First-principles data

SrCa5Se6 (C2/m) by r2SCAN+rVV10 => ω_max 264 cm-1, zone-center wavenumber νLO of the highest longitudinal mode 264 cm-1, average phonon frequency ⟨ω⟩ 148 cm-1, Debye temperature from the first moment of the phonon density of states 284 K, maximum phonon gap width Δω_max 0 cm-1, zero-point vibrational energy (ZPVE) 27.6 meV per atom